Calculated properties

| crystal | symmetry | functional | remark | result |
|---|---|---|---|---|
| 2H-MoSe2 | P63/mmc | r²SCAN with spin–orbit coupling | The undoped crystal's own electrons and holes change the coefficient by 10 μV/K or more up to 10¹⁸ per cm³ at 900 K, and the second set's often at heavier doping and lower temperature too. Those values hang on the gap, and on giving electrons and holes the same relaxation time. r2SCAN usually makes a gap too narrow. HSE06 gives these bands a gap of 1.37 eV | thermoelectric power of the undoped crystal at 600 K with density-of-states scattering 440 μV K⁻¹; thermoelectric power of the undoped crystal at 900 K with density-of-states scattering 342 μV K⁻¹ |
| ScInTe3 | Cmc21 | r²SCAN with spin–orbit coupling | The undoped crystal's own electrons and holes change the coefficient by 10 μV/K or more up to 10¹⁸ per cm³ at 600 K and up to 10¹⁹ at 900 K, and the second set's often at heavier doping and lower temperature too. Those values hang on the gap, and on giving electrons and holes the same relaxation time. r2SCAN usually makes a gap too narrow. HSE06 gives these bands a gap of 0.86 eV | thermoelectric power of the undoped crystal at 300 K with density-of-states scattering 730 μV K⁻¹; thermoelectric power of the undoped crystal at 600 K with density-of-states scattering 342 μV K⁻¹; thermoelectric power of the undoped crystal at 900 K with density-of-states scattering 222 μV K⁻¹ |
| YAlC | Cmcm | r²SCAN with spin–orbit coupling | The undoped crystal's own electrons and holes change the coefficient by 10 μV/K or more up to 10²¹ per cm³ at 300 K, up to 10²¹ at 600 K and up to 10²¹ at 900 K, and the second set's often at heavier doping and lower temperature too. Those values, of which some even have their sign reversed, hang on the overlap, and on giving electrons and holes the same relaxation time. r2SCAN can close a real gap. HSE06 gives these bands no gap | thermoelectric power of the undoped crystal at 300 K with density-of-states scattering -1 μV K⁻¹; thermoelectric power of the undoped crystal at 600 K with density-of-states scattering 3 μV K⁻¹; thermoelectric power of the undoped crystal at 900 K with density-of-states scattering 6 μV K⁻¹ |
| Ag2PdSnF8 | P-1 | r²SCAN with spin–orbit coupling | The undoped crystal's own electrons and holes change the coefficient by 10 μV/K or more up to 10¹⁸ per cm³ at 900 K, and the second set's often at heavier doping and lower temperature too. Those values hang on the gap, and on giving electrons and holes the same relaxation time. r2SCAN usually makes a gap too narrow. HSE06 gives these bands a gap of 2.94 eV; The holes are so heavy that they may hop rather than move in bands, which the calculation assumes | thermoelectric power of the undoped crystal at 600 K with density-of-states scattering -107 μV K⁻¹; thermoelectric power of the undoped crystal at 900 K with density-of-states scattering 45 μV K⁻¹ |
| Mg4HgS5 | R3m | r²SCAN with spin–orbit coupling | - | thermoelectric power of the undoped crystal at 900 K with density-of-states scattering -907 μV K⁻¹ |
| hexagonal diamond Si | P63/mmc | r²SCAN with spin–orbit coupling | The undoped crystal's own electrons and holes change the coefficient by 10 μV/K or more up to 10¹⁸ per cm³ at 600 K and up to 10¹⁹ at 900 K, and the second set's often at heavier doping and lower temperature too. Those values, of which some even have their sign reversed, hang on the gap, and on giving electrons and holes the same relaxation time. r2SCAN usually makes a gap too narrow. HSE06 gives these bands a gap of 0.95 eV | thermoelectric power of the undoped crystal at 300 K with density-of-states scattering 311 μV K⁻¹; thermoelectric power of the undoped crystal at 600 K with density-of-states scattering 130 μV K⁻¹; thermoelectric power of the undoped crystal at 900 K with density-of-states scattering 104 μV K⁻¹ |
| Ag4CdSi2S7 | Cc | r²SCAN with spin–orbit coupling | - | thermoelectric power of the undoped crystal at 900 K with density-of-states scattering -939 μV K⁻¹ |
| B32 LiGa | - | HSE06 with spin–orbit coupling | - | thermoelectric power of the undoped crystal at 300 K with density-of-states scattering 112 μV K⁻¹; thermoelectric power of the undoped crystal at 600 K with density-of-states scattering 95 μV K⁻¹; thermoelectric power of the undoped crystal at 900 K with density-of-states scattering 80 μV K⁻¹ |
| In2Te2Se | Cc | r²SCAN with spin–orbit coupling | - | thermoelectric power of the undoped crystal at 600 K with density-of-states scattering -954 μV K⁻¹; thermoelectric power of the undoped crystal at 900 K with density-of-states scattering -636 μV K⁻¹ |
| Cd3BeSe4 | P-43m | r²SCAN with spin–orbit coupling | - | thermoelectric power of the undoped crystal at 900 K with density-of-states scattering -837 μV K⁻¹ |
| Ca2Zn2As3 | C2/m | HSE06 with spin–orbit coupling | - | thermoelectric power of the undoped crystal at 600 K with density-of-states scattering -141 μV K⁻¹; thermoelectric power of the undoped crystal at 900 K with density-of-states scattering 27 μV K⁻¹ |
| ScAuSi | P-6m2 | r²SCAN with spin–orbit coupling | The undoped crystal's own electrons and holes change the coefficient by 10 μV/K or more up to 10²⁰ per cm³ at 300 K, up to 10²⁰ at 600 K and up to 10²⁰ at 900 K, and the second set's often at heavier doping and lower temperature too. Those values, of which some even have their sign reversed, hang on the overlap, and on giving electrons and holes the same relaxation time. r2SCAN can close a real gap. HSE06 gives these bands no gap | thermoelectric power of the undoped crystal at 300 K with density-of-states scattering 59 μV K⁻¹; thermoelectric power of the undoped crystal at 600 K with density-of-states scattering 89 μV K⁻¹; thermoelectric power of the undoped crystal at 900 K with density-of-states scattering 71 μV K⁻¹ |
| MoTe2 | P-6m2 | HSE06 with spin–orbit coupling | - | thermoelectric power of the undoped crystal at 600 K with density-of-states scattering 102 μV K⁻¹; thermoelectric power of the undoped crystal at 900 K with density-of-states scattering 45 μV K⁻¹ |
| Rb3Au7 | Cmmm | HSE06 with spin–orbit coupling | - | thermoelectric power of the undoped crystal at 300 K with density-of-states scattering -5 μV K⁻¹; thermoelectric power of the undoped crystal at 600 K with density-of-states scattering -6 μV K⁻¹; thermoelectric power of the undoped crystal at 900 K with density-of-states scattering -3 μV K⁻¹ |
| Nb3B2 | P4/mbm | r²SCAN with spin–orbit coupling | The undoped crystal's own electrons and holes change the coefficient by 10 μV/K or more up to 10²¹ per cm³ at 300 K, up to 10²¹ at 600 K and up to 10²¹ at 900 K, and the second set's often at heavier doping and lower temperature too. Those values hang on the overlap, and on giving electrons and holes the same relaxation time. r2SCAN can close a real gap | thermoelectric power of the undoped crystal at 300 K with density-of-states scattering -3 μV K⁻¹; thermoelectric power of the undoped crystal at 600 K with density-of-states scattering -2 μV K⁻¹; thermoelectric power of the undoped crystal at 900 K with density-of-states scattering 0 μV K⁻¹ |
| Cu2CdSiTe2S2 | Fmm2 | r²SCAN with spin–orbit coupling | The undoped crystal's own electrons and holes change the coefficient by 10 μV/K or more up to 10¹⁸ per cm³ at 600 K and up to 10¹⁹ at 900 K, and the second set's often at heavier doping and lower temperature too. Those values, of which some even have their sign reversed, hang on the gap, and on giving electrons and holes the same relaxation time. r2SCAN usually makes a gap too narrow. HSE06 gives these bands a gap of 1.14 eV | thermoelectric power of the undoped crystal at 600 K with density-of-states scattering -524 μV K⁻¹; thermoelectric power of the undoped crystal at 900 K with density-of-states scattering -363 μV K⁻¹ |
| BaInAsO | Pmc21 | HSE06 with spin–orbit coupling | - | thermoelectric power of the undoped crystal at 600 K with density-of-states scattering -831 μV K⁻¹; thermoelectric power of the undoped crystal at 900 K with density-of-states scattering -571 μV K⁻¹ |
| L12 YAl3 | - | r²SCAN with spin–orbit coupling | The undoped crystal's own electrons and holes change the coefficient by 10 μV/K or more up to 10²¹ per cm³ at 300 K, up to 10²¹ at 600 K and up to 10²¹ at 900 K, and the second set's often at heavier doping and lower temperature too. Those values, of which some even have their sign reversed, hang on the overlap, and on giving electrons and holes the same relaxation time. r2SCAN can close a real gap. HSE06 gives these bands no gap | thermoelectric power of the undoped crystal at 300 K with density-of-states scattering 0 μV K⁻¹; thermoelectric power of the undoped crystal at 600 K with density-of-states scattering 0 μV K⁻¹; thermoelectric power of the undoped crystal at 900 K with density-of-states scattering -1 μV K⁻¹ |
| Ba3SrCa2Te6 | C2/m | r²SCAN with spin–orbit coupling | - | thermoelectric power of the undoped crystal at 900 K with density-of-states scattering -179 μV K⁻¹ |
| Ca2AuN | Cmcm | HSE06 with spin–orbit coupling | - | thermoelectric power of the undoped crystal at 600 K with density-of-states scattering -20 μV K⁻¹; thermoelectric power of the undoped crystal at 900 K with density-of-states scattering -15 μV K⁻¹ |
| Na2OsO4 | P-62m | HSE06 with spin–orbit coupling | The electrons are so heavy that they may hop rather than move in bands, which the calculation assumes | thermoelectric power of the undoped crystal at 900 K with density-of-states scattering 1070 μV K⁻¹ |
| NaPd3Si2 | Imm2 | r²SCAN with spin–orbit coupling | The undoped crystal's own electrons and holes change the coefficient by 10 μV/K or more up to 10²¹ per cm³ at 300 K, up to 10²¹ at 600 K and up to 10²¹ at 900 K, and the second set's often at heavier doping and lower temperature too. Those values, of which some even have their sign reversed, hang on the overlap, and on giving electrons and holes the same relaxation time. HSE06 gives these bands no gap | thermoelectric power of the undoped crystal at 300 K with density-of-states scattering -13 μV K⁻¹; thermoelectric power of the undoped crystal at 600 K with density-of-states scattering -17 μV K⁻¹; thermoelectric power of the undoped crystal at 900 K with density-of-states scattering -20 μV K⁻¹ |
| La2BiN | P4/nmm | r²SCAN with spin–orbit coupling | The undoped crystal's own electrons and holes change the coefficient by 10 μV/K or more up to 10²⁰ per cm³ at 300 K, up to 10²⁰ at 600 K and up to 10²¹ at 900 K, and the second set's often at heavier doping and lower temperature too. Those values, of which some even have their sign reversed, hang on the overlap, and on giving electrons and holes the same relaxation time. r2SCAN can close a real gap | thermoelectric power of the undoped crystal at 600 K with density-of-states scattering -11 μV K⁻¹; thermoelectric power of the undoped crystal at 900 K with density-of-states scattering -23 μV K⁻¹ |
| ZnSb2 | P21/c | HSE06 with spin–orbit coupling | - | thermoelectric power of the undoped crystal at 600 K with density-of-states scattering -140 μV K⁻¹; thermoelectric power of the undoped crystal at 900 K with density-of-states scattering 53 μV K⁻¹ |
| CaBi2Te4 | R-3m | HSE06 with spin–orbit coupling | - | thermoelectric power of the undoped crystal at 300 K with density-of-states scattering -246 μV K⁻¹; thermoelectric power of the undoped crystal at 600 K with density-of-states scattering -148 μV K⁻¹; thermoelectric power of the undoped crystal at 900 K with density-of-states scattering -103 μV K⁻¹ |
| YbCdSn | P-62m | r²SCAN with spin–orbit coupling | The undoped crystal's own electrons and holes change the coefficient by 10 μV/K or more up to 10²¹ per cm³ at 300 K, up to 10²¹ at 600 K and up to 10²¹ at 900 K, and the second set's often at heavier doping and lower temperature too. Those values, of which some even have their sign reversed, hang on the overlap, and on giving electrons and holes the same relaxation time. r2SCAN can close a real gap | thermoelectric power of the undoped crystal at 300 K with density-of-states scattering -79 μV K⁻¹; thermoelectric power of the undoped crystal at 600 K with density-of-states scattering -115 μV K⁻¹; thermoelectric power of the undoped crystal at 900 K with density-of-states scattering -94 μV K⁻¹ |
| Tl2Pt2O7 | Fd-3m | HSE06 with spin–orbit coupling | - | thermoelectric power of the undoped crystal at 900 K with density-of-states scattering -916 μV K⁻¹ |
| Rb7Au5O2 | Immm | r²SCAN with spin–orbit coupling | The undoped crystal's own electrons and holes change the coefficient by 10 μV/K or more up to 10¹⁸ per cm³ at 600 K and up to 10²⁰ at 900 K, and the second set's often at heavier doping and lower temperature too. Those values, of which some even have their sign reversed, hang on the gap, and on giving electrons and holes the same relaxation time. r2SCAN usually makes a gap too narrow | thermoelectric power of the undoped crystal at 600 K with density-of-states scattering -591 μV K⁻¹; thermoelectric power of the undoped crystal at 900 K with density-of-states scattering -396 μV K⁻¹ |